{"compound": "GaAlSb2", "space_group": "P-4m2", "method": "GGA-PBE", "remark": "without LO-TO splitting", "highest zone-center phonon [cm⁻¹]": 312}